DFT results

formula & symmetry & case & functional & peak power factor with electrons [μW/(cm K²)] \\
\hline
ordered Cd$_{0.5}$Zn$_{0.5}$Te & I-42d & carriers: electrons & a model fitted to full electron-phonon transport (PBEsol, on bands fitted to HSE06's, with spin-orbit coupling) & 9.3 \\